Calculated properties

compound & space group & system & method & remark & result & observed \\
\hline
YZrAl₂ & Pmmm & - & r2SCAN meta-GGA & - & occupation n_4d per Y atom 2.2; centroid of the occupied Y 4d PDOS (EF = 0) -1.93 eV; occupation n_4d per Zr atom 3.2; centroid of the occupied Zr 4d PDOS (EF = 0) -1.77 eV; occupation n_3p per Al atom 2.2; centroid of the occupied Al 3p PDOS (EF = 0) -2.44 eV & - \\
C₁₆H₁₃NO₅ & P1̄ & - & r2SCAN+rVV10 & - & VB1–VB2 splitting 0.07 eV & - \\
CrRh9Pt2 & P4/mmm & - & r2SCAN meta-GGA & - & local magnetic moment on Cr 2.54 Bohr magnetons; local magnetic moment on Pt -0.09 Bohr magnetons & - \\
CuHg₂BS₄ & I4̄ & - & r2SCAN meta-GGA & - & unit cell dimension a 5.495 angstrom; c-axis lattice parameter 10.19 angstrom; density 6.519 g/cm³; average nearest-neighbor distance ⟨dNN⟩ 2.146 angstrom; minimum first-shell distance around S 1.943 angstrom; maximum distance from S to its first-shell neighbors 1.943 angstrom & - \\
AgScP₂O₇ & P2₁/c & 300 K & r2SCAN meta-GGA & - & median MFP of heat-carrying phonons 1.2 nm; median group speed of heat-conducting phonon modes 1.4 km s⁻¹; median τph (heat carriers) 0.79 ps & - \\
CoIn2GaO6 & Amm2 & - & r2SCAN meta-GGA & the magnetic order is undecided & magnetic moment per atom 0.00 μB per atom & - \\
Sr₂Pt₃ & Immm & - & r2SCAN meta-GGA & - & shortest Pt–Pt distance 2.68 angstrom; closest Sr–Pt contact distance 3.11 angstrom & - \\
V₆O₁₃ & C2/m & - & r2SCAN+DMFT at 600 K with no U on the anions & - & DMFT optical conductivity integrated up to 0.5 eV, normalized to the band-structure value 49 %; T_vis of a 10 nm metal film from DMFT 81 %; DMFT-calculated solar-weighted absorptance of the optically smooth metal 76 %; absorption coefficient at a wavelength of 633 nm from dynamical mean-field theory 14.4 per μm; reflectance at a wavelength of 633 nm from dynamical mean-field theory 15 %; energy gap of the paramagnetic state in the DFT+DMFT calculation of optical properties 0.0 eV & V6O13 (phase not stated): band gap = 0.12 eV (100 K, insulating phase, approximate, angle-integrated photoemission gap, soft X-ray photoemission) \\
film of crystalline Nb₃TaN₄ on ZrO₂, with 2 O/nm² at the interface & - & - & r2SCAN meta-GGA & a learned potential made the glass; this method failed its lab check & gate electrode EWF 4.207 eV & - \\
VPt₁₄Zn & P4/mmm & - & r2SCAN meta-GGA & - & DOS at the Fermi level (SOC included) 1.10 per eV per atom; E_coh (SOC) 5.11 eV atom⁻¹ & - \\
Ca₄Mn₂Al₂O₁₁ & Fmmm & - & r2SCAN+U & - & electron density-of-states effective mass 1.6 m_0; conduction-band effective DOS at 300 K 5.2e+19 cm^-3; energy difference from the first conduction band to the next with the same spin 0.00 eV; hole effective mass 1.5 m_0; density of states effective mass of holes 2.0 m_0; Nv at 300 K 7e+19 cm^-3 & - \\
AgCoSe4 & P2/m & - & r2SCAN meta-GGA & - & shear elastic modulus 33.0 GPa; elastic modulus 80.9 GPa; Poisson's ratio ν 0.23; density 6.45 g/cm³; bulk modulus under hydrostatic loading 46.7 GPa; universal elastic anisotropy index 0.89 & - \\